| crystal | space group | method | a-axis thermal pressure coefficient at room temperature [MPa/K] | b-axis thermal pressure coefficient at room temperature [MPa/K] | thermal pressure coefficient along the c axis at room temperature [MPa/K] |
|---|---|---|---|---|---|
| trigonal Ba3NiNb2O9 | P-3m1 | r²SCAN+U | 4.4 | 4.4 | 4.4 |